At the DFT (PBEsol) level, Cr4FeGaSi2 [I4/mcm] shows a cell volume V (32 atoms) of 373.8 Å³.
According to r2SCAN+U+rVV10, PbInTiBr₆ [P1] has a unit-cell volume (9 atoms) of 275.8 Å³.
At the DFT (PBEsol) level, PtS [P42/mmc] shows a unit cell volume (4 atoms) of 73.23 Å³.
According to PBE+D3(BJ), simple cubic Sn has a cell volume V of 28.12 Å³ and a number of atoms in the cell of 1.
At the GFN1-xTB (tight binding) level, CuCl₂ [Fm3̄m] shows a unit-cell volume of 227.3 Å³, a number of atoms in the cell of 12 and a volume per atom of 18.94 Å³.
According to hybrid DFT (HSE06), WAl₈ [I4/mmm] has a volume of the conventional unit cell (18 atoms) of 284.7 Å³.
According to SCAN, BaMn₂P₂ [I4/mmm] has a volume of the conventional unit cell of 210.4 Å³, a number of formula units Z of 2 and a volume per atom of 21.04 Å³.
At the PBE+D3(BJ) level, ZrTi₂SnS₈ [C2/m] shows a unit cell volume (24 atoms) of 485.5 Å³.
According to DFT (r2SCAN), Zr₆Sn₂Si [P6̄2m] has a unit cell volume (9 atoms) of 197.3 Å³ and a volume per atom of 21.92 Å³.
At the DFT-LDA level, Co2NiSi6 [I4/mmm] shows a cell volume (18 atoms) of 221.2 Å³.
At the DFT-LDA level, AlY [Pm-3m] shows a unit cell volume (2 atoms) of 43.87 Å³.
At the DFT (r2SCAN) level, GdSc3O6 [P21/c] shows a volume of the conventional unit cell (Z = 8) of 984.8 Å³.
At the DFT (r2SCAN) level, Ta3Pt4 [I4/mmm] shows a conventional cell volume of 231.3 Å³ and a number of atoms in the cell of 14.
According to DFT (PBEsol), MgBC [P6₃/mmc] has a cell volume V of 52.14 Å³ and a number of formula units Z of 2.
At the AM05 level, TiVSi₂C₄ [Pm] shows a volume of the conventional unit cell of 90.37 Å³, a number of formula units Z of 1 and a volume per atom of 11.30 Å³.
According to DFT (PBEsol), LaY2O4I [P4/mmm] has a unit-cell volume (Z = 1) of 148.2 Å³.
At the DFT (r2SCAN) level, Li₂TcF₆ [P3̄1m] shows a unit cell volume (Z = 1) of 93.69 Å³ and a volume per atom of 10.41 Å³.
At the DFT (r2SCAN) level, TaGa₂Ge₂ [Cmcm] shows a unit cell volume of 2938 Å³ and a number of atoms in the cell of 160.
At the DFT (r2SCAN) level, La₂ZnPdO₆ [P2₁/c] shows a unit cell volume (Z = 2) of 249.4 Å³ and a volume per atom of 12.47 Å³.
According to DFT (PBEsol), LaN2 [Fm-3m] has a volume of the unit cell (12 atoms) of 190.4 Å³.
At the optB86b-vdW level, Cs₂ZnGe₃Se₈ [P2₁2₁2₁] shows a cell volume V (56 atoms) of 1672 Å³.
At the DFT (r2SCAN) level, YSc₂Sb₃ [I4/mmm] shows a unit cell volume (Z = 2) of 325.3 Å³.
At the DFT (PBEsol) level, PuNi₃ [R3̄m] shows a volume of the unit cell (hexagonal axes, 36 atoms) of 488.2 Å³.
At the DFT (PBEsol) level, Mg₂LiInS₄ [I4̄2m] shows a unit cell volume of 360.3 Å³ and a number of formula units Z of 2.